Calculated properties

1. Te2SO7 (Pmn2_1), Sb substitutional on Te (Sb_Te): r²SCAN+rVV10 with HSE06 band edges (+/-) charge transition level above the VBM 1.75 eV, (+/-) charge transition level below the CBM 3.21 eV
2. double perovskite barium indium tantalate, vacant O site (Va_O): HSE06 (remark: further charges may be stable) (-/2-) charge transition level above the VBM 5.31 eV, (-/2-) charge transition level below the CBM 0.57 eV
3. Cu2CdSnTe3S (Cm), Mg substitutional on Cu (Mg_Cu): r²SCAN+rVV10 with HSE06 band edges (+/0) charge transition level above the VBM 0.71 eV, (+/0) charge transition level below the CBM 0.02 eV
4. monoclinic zirconia, La-N pair (La_Zr–N_O): PBE0 (remark: the host may rearrange around La_Zr–N_O(+4)) (4+/3+) charge transition level above the VBM 1.49 eV
5. lithium hexafluorohafnate (Li2HfF6) (P-31m), Sc substitutional on Hf (Sc_Hf): HSE06 (remark: further charges may be stable) (0/-) charge transition level above the VBM 1.34 eV, (0/-) charge transition level below the CBM 8.56 eV
6. Ag2CdSiSe2S2 (C2), P substitutional on Si (P_Si): HSE06 (+/-) charge transition level above the VBM 1.52 eV, (+/-) charge transition level below the CBM 0.20 eV
7. double perovskite barium indium niobate, vacant Nb site (Va_Nb): r²SCAN with HSE06 band edges (remark: further charges may be stable) (3+/2+) charge transition level above the VBM 1.38 eV, (3+/2+) charge transition level below the CBM 3.74 eV, (2+/0) charge transition level above the VBM 1.56 eV, (2+/0) charge transition level below the CBM 3.56 eV, (0/-) charge transition level above the VBM 1.74 eV, (0/-) charge transition level below the CBM 3.38 eV
8. sodium triselenide (Na2Se3) (Pnma), F substitutional on Se (F_Se), site 4c at 0.25 0.25 0.84: HSE06 (+/-) charge transition level above the VBM 0.39 eV, (+/-) charge transition level below the CBM 1.00 eV
9. alpha-alumina (R-3c), vacancy-H pair (Va_Al–H_i): r2SCAN (remark: the host may rearrange around v_Al–H_i(-4); v_Al–H_i(-4) may not be converged) (2-/4-) charge transition level above the VBM 6.40 eV
10. AgScS2 (P-3m1), interstitial Ag: DD-RSH-CAM (+/0) charge transition level above the VBM 2.20 eV, (+/0) charge transition level below the CBM 0.01 eV
11. GaTeF (Pm), interstitial H: HSE06 (+/-) charge transition level above the VBM 2.21 eV, (+/-) charge transition level below the CBM 0.67 eV
12. CsNaTe (P4/nmm), interstitial Te: HSE06 (remark: further charges may be stable) (0/2-) charge transition level above the VBM 2.35 eV, (0/2-) charge transition level below the CBM 0.54 eV
13. Mg2VN3 (Cmc2_1), vacant Mg site (Va_Mg): r²SCAN with HSE06 band edges (-/2-) charge transition level above the VBM 1.09 eV, (-/2-) charge transition level below the CBM 1.96 eV
14. SrGa2Si2O8 (P2_1/c), vacant Sr site (Va_Sr): HSE06 (remark: further charges may be stable) (0/-) charge transition level above the VBM 0.84 eV, (0/-) charge transition level below the CBM 5.13 eV, (-/2-) charge transition level above the VBM 1.47 eV, (-/2-) charge transition level below the CBM 4.49 eV
15. Ag3NbS4 (P-43m), vacant Ag site (Va_Ag): r²SCAN+rVV10 with HSE06 band edges (0/-) charge transition level above the VBM 0.28 eV, (0/-) charge transition level below the CBM 2.28 eV
16. Cu2HgSnSeS3 (Cm), F substitutional on Se (F_Se): r²SCAN with HSE06 band edges (+/0) charge transition level above the VBM 0.61 eV, (+/0) charge transition level below the CBM 0.01 eV
17. SrMg2S3 (P-3m1), H interstitial (H_i): HSE06 (+/-) charge transition level above the VBM 2.10 eV, (+/-) charge transition level below the CBM 1.44 eV
18. Sr3Ga2P4 (C2/c), Ga-on-P antisite defect (Ga_P), site 8f at 0.12 0.32 0.02: DD-RSH-CAM (2+/+) charge transition level above the VBM 0.25 eV, (2+/+) charge transition level below the CBM 1.69 eV, (+/0) charge transition level above the VBM 0.43 eV, (+/0) charge transition level below the CBM 1.51 eV, (0/-) charge transition level above the VBM 0.80 eV, (0/-) charge transition level below the CBM 1.14 eV
19. octalithium plumbate (Li8PbO6) (R-3), Al substitutional on Pb (Al_Pb): r²SCAN with HSE06 band edges (remark: further charges may be stable) (0/-) charge transition level above the VBM 1.64 eV, (0/-) charge transition level below the CBM 2.44 eV
20. Cu2In2TeS3 (C2), Mg substitutional on In (Mg_In): r²SCAN with HSE06 band edges (0/-) charge transition level above the VBM 0.04 eV, (0/-) charge transition level below the CBM 1.00 eV
21. CuNb13O33 (C2/m), O vacancy, site 4i at 0.2 0 0.53: DD-RSH-CAM (remark: further charges may be stable; By its imaginary polar vibration the perfect crystal would distort at 0 K, and these numbers are for the undistorted form) (2+/+) charge transition level above the VBM 3.02 eV, (2+/+) charge transition level below the CBM 0.00 eV, (+/0) charge transition level above the VBM 3.02 eV, (+/0) charge transition level below the CBM 0.00 eV
22. hexagonal La2O3 (P-3m1), Hf on La's site next to N on O's site: PBE0 (3+/0) charge transition level above the VBM 2.49 eV
23. MgPdPt2O6 (Cmmm), interstitial Mg: HSE06 (remark: further charges may be stable) (2+/+) charge transition level above the VBM 1.56 eV, (2+/+) charge transition level below the CBM 0.61 eV
24. pyrochlore-type scandium disilicate, Zr substitutional on Sc (Zr_Sc): HSE06 (+/0) charge transition level above the VBM 4.73 eV, (+/0) charge transition level below the CBM 0.94 eV, (0/-) charge transition level above the VBM 5.07 eV, (0/-) charge transition level below the CBM 0.61 eV